Calculated properties

Compound & Space group & Theory & Result \\
\hline
TlReO$_{4}$ & Pnma & r2SCAN meta-GGA & unit cell volume (24 atoms) 437.0 Å³; volume per atom 18.21 Å³ \\
K$_{3}$Ga$_{2}$(PO$_{4}$)$_{3}$ & Pna2$_{1}$ & r2SCAN meta-GGA & unit cell volume (80 atoms) 1249 Å³; volume per atom 15.61 Å³ \\
KPrP$_{4}$O$_{12}$ & P2$_{1}$ & r2SCAN meta-GGA & unit cell volume 501.8 Å³; number of atoms in the cell 36 \\
RuTiSi$_{4}$ & R-3m & MACE-MPA-0 (machine-learned potential) & unit cell volume (hexagonal axes, Z = 3) 276.1 Å³; volume per atom 15.34 Å³ \\
SbO2 & Pna21 & B3LYP & unit cell volume 325.4 Å³; number of atoms in the cell 24 \\
Ca3IrO5 & C2/m & r2SCAN meta-GGA & unit cell volume 1021 Å³; number of atoms in the cell 72 \\
Ca$_{3}$La$_{2}$Ir$_{3}$O$_{12}$ & P-62m & GGA-PBE & unit cell volume 261.6 Å³; number of atoms in the cell 20 \\
SnGe$_{3}$CSi$_{7}$ & Cm & PET-OMat-S (machine-learned potential) & unit cell volume (24 atoms) 487.1 Å³ \\
Pb2Sb3O9Cl & R-3 & HSE06+D3 & unit cell volume (hexagonal axes) 1464 Å³; number of formula units Z 6 \\
Ti$_{2}$PdIn & P4/mmm & SevenNet-l3i5 (machine-learned potential) & unit cell volume 70.05 Å³; number of atoms in the cell 4 \\
Mn$_{8}$Si & Fmm2 & r2SCAN meta-GGA & unit cell volume 485.6 Å³; number of formula units Z 4 \\
MgCdZn$_{2}$O$_{4}$ & Amm2 & r2SCAN meta-GGA & unit cell volume 214.6 Å³; number of formula units Z 2 \\
HfPt$_{2}$ & I4/mmm & r²SCAN+D3(BJ)+SOC & unit cell volume 101.2 Å³; number of atoms in the cell 6 \\
AgAu & P4/mmm & EAM (force field) & unit cell volume 33.50 Å³; number of atoms in the cell 2 \\
Pt$_{4}$Ni$_{4}$Ge$_{3}$V$_{5}$ & Pm & GGA-PBEsol & unit cell volume (16 atoms) 210.2 Å³; volume per atom 13.14 Å³ \\
α-WO$_{3}$ & P4/nmm & GGA-PBE & unit cell volume 112.7 Å³; number of formula units Z 2 \\
MnIrGa$_{2}$ & P4/mmm & GGA-PBEsol & unit cell volume (Z = 1) 53.52 Å³ \\
HfGeTiSiO$_{8}$ & I-4m2 & GGA-PBEsol & unit cell volume 261.8 Å³; number of atoms in the cell 24 \\
TiMoN & I4$_{1}$md & GGA-PBEsol & unit cell volume 141.8 Å³; number of formula units Z 4 \\
Rb$_{4}$Nb$_{9}$O$_{16}$ & C2/m & r2SCAN meta-GGA & unit cell volume (Z = 4) 1640 Å³ \\
GeTiO$_{4}$ & Pmmm & rigid-ion Morse (force field) & unit cell volume 119.1 Å³; number of formula units Z 2 \\
La$_{4}$Bi$_{2}$Sb & I-42d & r²SCAN+rVV10 & unit cell volume 941.1 Å³; number of formula units Z 4 \\
CsTlCu$_{2}$Br$_{4}$ & I222 & PET-OMat-S (machine-learned potential) & unit cell volume 601.5 Å³; number of formula units Z 2; volume per atom 37.60 Å³ \\
LiAlTiO$_{4}$ & Imma & r2SCAN meta-GGA & unit cell volume (Z = 4) 273.0 Å³; volume per atom 9.750 Å³ \\